First-principles data

When orthorhombic Sc$_4$AsSe$_3$ [Cmmm, no. 65] is calculated with r2SCAN, the reflectance (450 nm) is 22 %, the reflectance (550 nm) is 14 %, the reflectance (633 nm) is 19 % and the reflectance (650 nm) is 24 %.
We ran r2SCAN on rhombohedral Ir$_3$Y$_4$ [R$\bar{3}$m, no. 166] and found that its absorption of a small sphere in water (400 to 700 nm) is 20 μm²/μm³ and its absorption of a small sphere in water (700 to 1350 nm) is 4.8 μm²/μm³.